Computed values

TaTlSe3 [Pnma] | r2SCAN+rVV10 | unit-cell volume: 513.8 Å³ | number of atoms in the cell: 20
Ga2ZnCuLa [I-4m2] | DFT (LDA) | unit-cell volume (10 atoms): 179.2 Å³
RuNi2Li3O6 [C2/m] | r2SCAN+U | unit-cell volume: 212.2 Å³ | number of atoms in the cell: 24
HfZrSi2 [Pmc21] | MACE-MPA-0 (machine-learned potential) | unit-cell volume: 138.4 Å³ | number of formula units Z: 2
Na7AgPd4Te7Se [Cm] | r2SCAN+rVV10 | unit-cell volume: 1020 Å³ | number of atoms in the cell: 40
zirconium silicate [Cmmm] | LAK | unit-cell volume (Z = 2): 125.4 Å³
K4La3BiO8 [R-3m] | DFT-r2SCAN | unit-cell volume (hexagonal axes): 876.5 Å³ | number of formula units Z: 3
NbZrSe4 [P-3m1] | GFN1-xTB (tight binding) (remark: doubtful: it relaxed to a cell whose proportions differ from the given one's by over 8%) | unit-cell volume: 128.3 Å³ | number of formula units Z: 1